DFT results

When Hg₂Zn₂V₂O₉ (P3̄c1, trigonal) is calculated with PBE+U, the cell volume V is 404.1 Å³ and the number of formula units Z is 2.
We ran r2SCAN on In₅SnSb₃Te (P1, triclinic) and found that its cell volume V is 357.6 Å³, its number of atoms in the cell is 10 and its volume per atom is 35.76 Å³.